Calculated properties

orthorhombic CaGa2O4 [P212121] / PBEsol / density 5.02 g/cm³ / energy above competing phases 70 meV/atom
non-crystalline tin zinc oxide (Zn/(Sn+Zn) = 0.49) / r2SCAN+rVV10 (remark: a learned potential made the glass) / density 6.23 g/cm³